FeNi2Rh (space group I-4m2) / r²SCAN / local magnetic moment on Fe 3.19 μB / local magnetic moment on Rh 0.75 μB
CsAlVF6 (space group Imma) / r²SCAN+U / local magnetic moment on V 2.27 μB